DFT results

[r²SCAN] blossite (copper divanadate), 2p core orbital of copper, reference: copper, in space group 225 (remark: Divalent Cu's line probably comes out about 2 eV too low, so even the shift's sign may be wrong): initial-state shift = -0.78 eV
[r²SCAN] Ca3CuRhO6 in C2/c, Rh 3d core level, reference: rhodium, in space group 225: initial-state shift = 0.69 eV
[r²SCAN] tetragonal VNbO4 in I4_1md, 2p core orbital of vanadium, reference: vanadium, in space group 229: initial-state shift = 0.54 eV